DFT results

PBEsol predicts that Na4MoWO8 (F-43m) has a unit-cell volume (56 atoms) of 753.1 Å³. optB88-vdW predicts that SnTi2 (I4/mmm) has a unit cell volume of 109.8 Å³ and a number of formula units Z of 2. PET-OMat-S (machine-learned potential) predicts that zinc manganite (ZnMn2O4) (Imma) has a conventional cell volume (28 atoms) of 317.7 Å³. PET-OMAD-S (machine-learned potential) predicts that O6Si2Zr (C222) has a unit cell volume of 308.1 Å³, a number of atoms in the cell of 18 and a volume per atom of 17.12 Å³. MACE-MPA-0 (machine-learned potential) gives Ag2Cl6SnSr (R3) a cell volume V (hexagonal axes) of 863.5 Å³, a number of formula units Z of 3 and a volume per atom of 28.78 Å³. SevenNet-0 (machine-learned potential) predicts that rutile-type iridium dioxide has a unit-cell volume (Z = 2) of 65.97 Å³. PBEsol gives C2CaFe2 (Fddd) a unit cell volume (40 atoms) of 435.7 Å³ and a volume per atom of 10.89 Å³. PBEsol predicts that Co8Nb5Ta3 (Cm) has a unit cell volume of 445.5 Å³ and a number of atoms in the cell of 32. r2SCAN gives Cd3N6Ta2Zn (C2/m) a cell volume of 293.7 Å³ and a number of formula units Z of 2. MACE-MPA-0 (machine-learned potential) gives Ca2AgAu3In2 (P-4m2) a cell volume of 175.6 Å³ and a number of formula units Z of 1. r2SCAN predicts that ErO2Sc (R-3m) has a unit cell volume (hexagonal axes, 12 atoms) of 198.8 Å³ and a volume per atom of 16.57 Å³. PET-OMAD-S (machine-learned potential) gives As2Cl2Na3P (Fmm2) a cell volume of 767.2 Å³, a number of atoms in the cell of 32 and a volume per atom of 23.97 Å³. r²SCAN+U gives MnV2O6 (P21/c) a cell volume (18 atoms) of 189.0 Å³. MACE-MPA-0 (machine-learned potential) predicts that LaZn2Sb (P4/mmm) has a volume of the unit cell (Z = 1) of 96.25 Å³. r2SCAN predicts that BaSc2Sn3 (C2/m) has a volume of the unit cell of 2259 Å³ and a number of formula units Z of 12. HSE06 gives CsOSbSr2 (P4/mmm) a cell volume V (5 atoms) of 152.3 Å³. EAM (force field) predicts that CoAgNi (P3m1) has a conventional cell volume (Z = 1) of 40.21 Å³. r2SCAN gives BiGaIn2P2 (P3m1) a unit cell volume of 165.7 Å³ and a number of formula units Z of 1. r²SCANh predicts that H4KNaPt (Pmmm) has a unit cell volume of 106.1 Å³ and a number of formula units Z of 1. r²SCAN+rVV10 gives Ag2Br8KSb (P-1) a unit-cell volume (12 atoms) of 367.9 Å³ and a volume per atom of 30.66 Å³. PET-OMAD-S (machine-learned potential) gives Ru2Si (C2/m) a volume of the unit cell of 153.9 Å³, a number of atoms in the cell of 12 and a volume per atom of 12.82 Å³. r²SCANh gives Rb2HfTe3 (P21/c) a conventional cell volume (Z = 4) of 945.4 Å³. PET-OMAD-S (machine-learned potential) predicts that C2HfW (P-6m2) has a unit-cell volume (4 atoms) of 45.68 Å³ and a volume per atom of 11.42 Å³. PBEsol gives cadmium tin nitride (CdSnN2) (I-42d) a cell volume V (Z = 4) of 248.2 Å³. PBEsol gives CCrNTi (R3m) (remark: not the ground state) a unit cell volume (hexagonal axes, Z = 3) of 107.3 Å³. PBEsol predicts that In2Mg5Sn2 (C2/m) has a cell volume of 430.1 Å³ and a number of formula units Z of 2. SCAN+rVV10 predicts that Ta2Pt3 (I4/mmm) has a unit-cell volume of 159.8 Å³, a number of atoms in the cell of 10 and a volume per atom of 15.98 Å³. r2SCAN predicts that F5KSn (P4/mmm) has a cell volume V (Z = 1) of 127.3 Å³. PET-OMat-S (machine-learned potential) gives AlCoRu (Cmcm) a volume of the conventional unit cell of 156.3 Å³ and a number of formula units Z of 4. r²SCAN+rVV10 predicts that Ag4Se (P21) has a unit-cell volume (Z = 16) of 1499 Å³. LDA predicts that AlAsGa5P5 (Cm) has a volume of the unit cell of 486.5 Å³, a number of formula units Z of 2 and a volume per atom of 20.27 Å³. PBEsol predicts that Cs2SrPbBi2 (P-4m2) has a unit cell volume (Z = 1) of 273.7 Å³.